{"formula": "m-HfO2", "case": "defect pair of the H interstitial and a N dopant on an O site", "xc": "hybrid DFT (HSE06)", "metastable transition level above valence band (+4/+3) [eV]": 1.02, "metastable transition level below conduction band (+4/+3) [eV]": 4.67, "metastable transition level above valence band (+3/+2) [eV]": 0.82, "metastable transition level below conduction band (+3/+2) [eV]": 4.87, "metastable transition level above valence band (+2/+1) [eV]": 2.01, "metastable transition level below conduction band (+2/+1) [eV]": 3.68}